Calculated properties

| crystal | symmetry | functional | field gradient Vzz (Ra) [×10²¹ V/m²] | field gradient's asymmetry (Ra) | field gradient Vzz (Y) [×10²¹ V/m²] | field gradient's asymmetry (Y) |
|---|---|---|---|---|---|---|
| RaY2F8 | C2/m, no. 12 | DFT-r2SCAN | 5.93 | 0.43 | 3.49 | 0.08 |